[DFT (r2SCAN)] HfZrO4 (space group Pc), Al on Zr's site next to Ga on Hf's site, an ordered alloy: E_bind for Al_Zr¹⁻ + Ga_Hf¹⁻ → (Al_Zr–Ga_Hf)²⁻ (energy released on pairing) = 0.14 eV
[hybrid DFT (HSE06)] monoclinic ZrO2 (space group P21/c), F on O's site next to interstitial F (remark: F_O–F_i can rearrange into a lower defect; the host may rearrange around F_i(0); F_i can rearrange into a lower defect): E_bind for F_O¹⁺ + Fᵢ⁰ → (F_O–Fᵢ)¹⁺ (energy released on pairing) = 0.05 eV
[DFT (r2SCAN)] alpha-quartz SiO2 (space group P3221), B on Si's site next to F on O's site: E_bind for B_Si¹⁻ + F_O¹⁺ → (B_Si–F_O)⁰ (energy released on pairing) = 3.22 eV
[hybrid DFT (HSE06)] monoclinic HfO₂, (Ca_Hf + Mg_Hf) complex (remark: the host may rearrange around Ca_Hf–Mg_Hf(0); the host may rearrange around Ca_Hf(0)): E_bind for neutral pair from neutral constituents (energy released on pairing) = 1.07 eV
[hybrid DFT (HSE06)] wurtzite GaN (space group P6₃mc, #186), (B_Ga + S_N) complex: E_bind for Fermi level at the valence band maximum (energy released on pairing) = 0.76 eV, E_bind for Fermi level in the middle of the gap (energy released on pairing) = 0.80 eV, E_bind for Fermi level at the conduction band minimum (energy released on pairing) = 0.80 eV, E_bind for neutral pair from neutral constituents (energy released on pairing) = 0.80 eV
[DFT (r2SCAN)] beta-Si₃N₄, (V_N + Hᵢ) complex: E_bind for V_N¹⁺ + Hᵢ¹⁺ → (V_N–Hᵢ)²⁺ (energy released on pairing) = 0.26 eV, E_bind for V_N¹⁻ + Hᵢ¹⁻ → (V_N–Hᵢ)²⁻ (energy released on pairing) = 1.21 eV, E_bind for V_N²⁻ + Hᵢ¹⁻ → (V_N–Hᵢ)³⁻ (energy released on pairing) = 0.59 eV
[hybrid DFT (HSE06)] diamond cubic Si, (Bi_Si + Niᵢ) complex: E_bind for Bi_Si¹⁺ + Niᵢ⁰ → (Bi_Si–Niᵢ)¹⁺ (energy released on pairing) = -0.20 eV, E_bind for Bi_Si⁰ + Niᵢ⁰ → (Bi_Si–Niᵢ)⁰ (energy released on pairing) = -0.14 eV
[PBE0] MgO (space group Fm3̄m, #225), (F_O + V_Mg) complex: E_bind for F_O¹⁺ + V_Mg¹⁺ → (F_O–V_Mg)²⁺ (energy released on pairing) = 0.36 eV, E_bind for F_O¹⁺ + V_Mg⁰ → (F_O–V_Mg)¹⁺ (energy released on pairing) = 0.68 eV, E_bind for F_O¹⁺ + V_Mg¹⁻ → (F_O–V_Mg)⁰ (energy released on pairing) = 1.15 eV, E_bind for F_O¹⁺ + V_Mg²⁻ → (F_O–V_Mg)¹⁻ (energy released on pairing) = 1.45 eV
[hybrid DFT (HSE06)] wurtzite AlN, (Ga_Al + Zn_Al) complex: E_bind for Ga_Al⁰ + Zn_Al¹⁺ → (Ga_Al–Zn_Al)¹⁺ (energy released on pairing) = 0.02 eV, E_bind for Ga_Al⁰ + Zn_Al⁰ → (Ga_Al–Zn_Al)⁰ (energy released on pairing) = 0.00 eV, E_bind for Ga_Al⁰ + Zn_Al¹⁻ → (Ga_Al–Zn_Al)¹⁻ (energy released on pairing) = -0.02 eV
[hybrid DFT (HSE06)] corundum (Al₂O₃), (Ca_Al + Ca_Al) complex: E_bind for Fermi level in the middle of the gap (energy released on pairing) = -0.41 eV, E_bind for Fermi level at the conduction band minimum (energy released on pairing) = -0.41 eV, E_bind for neutral pair from neutral constituents (energy released on pairing) = 0.94 eV
[hybrid DFT (HSE06)] diamond-cubic Ge, (S_Ge + Oᵢ) complex: E_bind for Fermi level at the valence band maximum (energy released on pairing) = 0.42 eV, E_bind for Fermi level in the middle of the gap (energy released on pairing) = 0.44 eV, E_bind for Fermi level at the conduction band minimum (energy released on pairing) = 0.46 eV, E_bind for neutral pair from neutral constituents (energy released on pairing) = 0.46 eV
[PBE0] ZnGaInO₄ (space group P2/m, #10), (Ga_Zn + Hᵢ) complex, ordered alloy phase: E_bind for Ga_Zn¹⁺ + Hᵢ¹⁺ → (Ga_Zn–Hᵢ)²⁺ (energy released on pairing) = -0.48 eV
[hybrid DFT (HSE06)] h-BN (space group P6₃/mmc, #194), (B_N + N_B) complex (remark: the host may rearrange around N_B(-1)): E_bind for Fermi level at the conduction band minimum (energy released on pairing) = 8.42 eV
[hybrid DFT (HSE06)] 2H-MoS₂ (space group P6₃/mmc, #194), (N_S + Nb_Mo) complex: E_bind for N_S⁰ + Nb_Mo¹⁻ + h⁺ → (N_S–Nb_Mo)⁰ (energy released on pairing) = 0.31 eV, E_bind for N_S⁰ + Nb_Mo¹⁻ → (N_S–Nb_Mo)¹⁻ (energy released on pairing) = 0.04 eV, E_bind for N_S¹⁻ + Nb_Mo¹⁻ → (N_S–Nb_Mo)²⁻ (energy released on pairing) = -0.50 eV
[hybrid DFT (HSE06)] 4H-SiC (space group P63mc), B on C's site next to Be on Si's site (remark: B_C–Be_Si(+3) can rearrange into a lower defect; B_C–Be_Si can rearrange into a lower defect): E_bind for Fermi level at the valence band maximum (energy released on pairing) = 3.37 eV
[hybrid DFT (HSE06)] alpha-quartz GeO₂, (N_O + Y_Ge) complex (remark: N_O–Y_Ge can rearrange into a lower defect; the host may rearrange around N_O–Y_Ge(+1); Y_Ge can rearrange into a lower defect): E_bind for N_O¹⁺ + Y_Ge⁰ → (N_O–Y_Ge)¹⁺ (energy released on pairing) = 2.82 eV
[hybrid DFT (HSE06)] rutile SnO₂, (Zn_Sn + Hᵢ) complex: E_bind for Zn_Sn¹⁻ + Hᵢ¹⁺ → (Zn_Sn–Hᵢ)⁰ (energy released on pairing) = 1.12 eV, E_bind for Zn_Sn²⁻ + Hᵢ¹⁺ → (Zn_Sn–Hᵢ)¹⁻ (energy released on pairing) = 1.36 eV
[DFT (r2SCAN)] hexagonal La2O3 (space group P-3m1), N on O's site next to Si on La's site (remark: the host may rearrange around N_O(+2)): E_bind for N_O²⁺ + Si_La¹⁺ → (N_O–Si_La)³⁺ (energy released on pairing) = 0.65 eV
[DFT (r2SCAN)] wurtzite ZnO (space group P6₃mc, #186), (S_O + S_O) complex: E_bind for S_O⁰ + S_O⁰ → (S_O–S_O)⁰ (energy released on pairing) = -0.08 eV
[PBE0] cubic Y2O3 (space group Ia-3), Si on Y's site next to a vacancy of Y (remark: the host may rearrange around Si_Y–v_Y(+1)): E_bind for Si_Y¹⁺ + V_Y⁰ → (Si_Y–V_Y)¹⁺ (energy released on pairing) = 1.37 eV
[hybrid DFT (HSE06)] ZnTe (space group F4̄3m, #216), (Cl_Te + Hᵢ) complex: E_bind for Cl_Te¹⁺ + Hᵢ¹⁺ → (Cl_Te–Hᵢ)²⁺ (energy released on pairing) = -0.28 eV, E_bind for Cl_Te¹⁺ + Hᵢ¹⁻ → (Cl_Te–Hᵢ)⁰ (energy released on pairing) = 1.20 eV
[hybrid DFT (HSE06)] CaF2 (space group Fm-3m), vacancy of Ca next to interstitial H (remark: the host may rearrange around v_Ca(0)): E_bind for neutral pair from neutral constituents (energy released on pairing) = 6.58 eV
[hybrid DFT (HSE06)] β-Ga2O3 (space group C2/m), Ge on Ga's site next to N on O's site (remark: Ge_Ga–N_O(+5) is lower with its parts further apart; Ge_Ga–N_O(+5) may not be converged): E_bind for Fermi level at the host's own trapped hole's level (energy released on pairing) = -1.72 eV